Calculated properties

Crystal	Symmetry	System	Functional	Share of the lattice thermal conductivity that is tunnelling between modes at 300 K by the Boltzmann equation in a learned potential [%]	Share of the heat-carrying phonons' scattering that is by four-phonon collisions at 300 K by the Boltzmann equation in a learned potential [%]	Free path beyond which half of the heat is carried at 300 K by the Boltzmann equation in a learned potential [nm]	Lattice thermal conductivity along a at 300 K by the Boltzmann equation in a learned potential [W/(m K)]	Lattice thermal conductivity along b at 300 K by the Boltzmann equation in a learned potential [W/(m K)]	Lattice thermal conductivity along c at 300 K by the Boltzmann equation in a learned potential [W/(m K)]
Tl2BaTe2	R-3m	temperature: 300	Boltzmann equation in PET-MAD, on a structure that the potential relaxed and DFT didn't	14.00	13.0	5.8	0.67	0.67	0.53